DFT-r2SCAN predicts that Sc₃Co₂Ga in P4/mmm (remark: other calculations of this phase find no net moment) has a total magnetic moment per formula unit of 1.08 μB.